{"formula": "Mg4Se3S", "sg": "No. 160", "xc": "r2SCAN+rVV10", "shear modulus [GPa]": 45, "Young modulus [GPa]": 112}
{"formula": "BaAg2SiSe4", "sg": "No. 40", "xc": "r2SCAN+rVV10", "shear modulus [GPa]": 18, "Young modulus [GPa]": 48}